We ran r2SCAN meta-GGA on IrIn6 (P4/mmm) and found that its ρλ figure of merit along the worst transport axis is 14.5 ×10⁻¹⁶ Ω m². When NiV(PO4)2 (P21/m) is calculated with r2SCAN+U, the E_f is -2.27 eV per atom. When europium(III) perchlorate (#176) is calculated with r2SCAN meta-GGA, the conduction-band effective mass is 17.00 m_e. We ran r2SCAN+rVV10 on Sc3InO (#221) and found that its mean density of states in a window of roughly ±0.2 eV centred on EF is 0.640 states/eV per atom, its orientationally averaged unscreened plasma frequency is 3.465 eV and its ρ0λ averaged over transport directions is 14.76 10⁻¹⁶ Ω m². When TiTa2Se6 (#12) is calculated with r2SCAN+rVV10, the average Ti Bader charge is 1.65 e, the average Ta Bader charge is 1.77 e and the average Se Bader charge is -0.87 e. We ran r2SCAN+rVV10 on Y2ZrSb3 (#139) and found that its CIELAB lightness L* is 70, its redness (a*) is -1, its CIELAB b* is -2 and its C* value in CIELAB color space is 2. We ran r2SCAN+rVV10 with HSE06 band edges on PtS (100) [P4_2/mmc] covered by HfS2 (0001) [P-3m1] and found that its valence band step from PtS to HfS2 is -1.01 eV and its conduction band step from PtS to HfS2 is -0.726 eV. We ran r2SCAN meta-GGA on CrMnB (#12) and found that its bulk elastic modulus is 176 GPa. We ran GW (G0W0 from r2SCAN) on TiSi2O6 (#5) and found that its calculated band-gap energy is 7.71 eV. We ran r2SCAN meta-GGA on SrIrPtGa2 (P4/nmm) and found that its principal EFG component Vzz at the Sr site is 1.88 ×10²¹ V/m², its EFG asymmetry (Sr) is 0.00, its absolute value of the nuclear quadrupole coupling constant of strontium is 13.9 MHz and its highest Sr NQR frequency is 2.31 MHz. When Al substituting for Ga in Zr6AuGa (Pm-3) (1 in 4) is calculated with DFT (PBEsol), the mean density of states in a window of roughly ±0.4 eV centred on EF is 0.892 states/eV per atom. We ran r2SCAN meta-GGA on an indium-for-copper substitution (In_Cu) in stannite-type CZGSe (1 out of 10) and found that its substitutional energy is 0.86 eV. We ran r2SCAN+rVV10 on C24H30Ho2O18P6 (P-1) and found that its conduction-band effective mass at 8° from the a axis is 1.4 m_e and its effective electron mass at 18° to the b* axis is 4.1 m_e. We ran r2SCAN and r2SCAN+rVV10 on rocksalt barium telluride and found that its highest polar LO phonon frequency is 141 1/cm. We ran r2SCAN meta-GGA on SnTaO3 (#5) (at 300 kelvin) and found that its phononic part of the thermal conductivity is 3.4 W/m·K, its κL (isotopically pure) is 3.4 W/m·K, its lattice thermal conductivity at a grain size of 100 nm is 2.5 W/m·K, its phonon thermal diffusivity is 1.7 mm²/s, its CV is 1.94 MJ/(m³ K) and its Cv-weighted anharmonic phonon linewidth as % of frequency is 2.9. When MnNi2Ir (#123) is calculated with r2SCAN + SOC, the spin magnetization μ₀M is 1.13 T. We ran r2SCAN meta-GGA on BaRh2(P2O7)2 (#2) and found that its C45 is 2.8 GPa, its C46 is -1.8 GPa and its C56 is -2.2 GPa. We ran r2SCAN meta-GGA on MgMoRh6 (#123) and found that its imaginary dielectric function ε2 (interband only) at 3 eV is 23 and its imaginary dielectric function ε2 (interband only) at 5 eV is 6.0. When potassium in an interstitial position (K_i) in diamond-cubic germanium (#227) is calculated with r2SCAN with HSE06 band edges, the (0/+) CTL above the VBM is 0.76 eV and the (0/+) CTL below the CBM is 0.00 eV. When CuHg2BS4 (#82) is calculated with r2SCAN meta-GGA, the E_f is -0.31 eV per atom. When LaCuSi3 (I4mm) is calculated with r2SCAN with the coupling to phonons, the linear specific heat coefficient at the r2SCAN level is 7.53 mJ/(mol K²). When Cs2Ce2S5 (#64) is calculated with r2SCAN+rVV10, the energy above the convex hull is 24 meV/atom, the cohesive energy is 4.75 eV per atom and the D_calc is 4.68 g cm⁻³. We ran r2SCAN+U and HSE06 on TbNi(SO4)(OH)3 (#19) and found that its strongest IR peak position is 1145 1/cm, its intensity of the strongest IR band is 923 km/mol, its total integrated IR intensity is 6922 km/mol and its highest polar LO phonon frequency is 3800 1/cm. We ran HSE06 hybrid DFT on an oxygen vacancy (V_O) in MgTe2O5 (#60) (crystallographic site 8d, x/a = 0.19, y/b = 0.21, z/c = 0.18) (remark: further charges may be stable) and found that its (0/2+) CTL above the VBM is 1.21 eV and its (0/2+) CTL below the CBM is 2.15 eV.